First-principles data

Ni$_3$RhPt$_2$ [P4/mmm, No. 123]; r2SCAN; elastic stiffness C11: 388 GPa; elastic stiffness C12: 140 GPa; elastic stiffness C13: 189 GPa; elastic stiffness C33: 303 GPa; elastic stiffness C44: 137 GPa; elastic stiffness C66: 80.8 GPa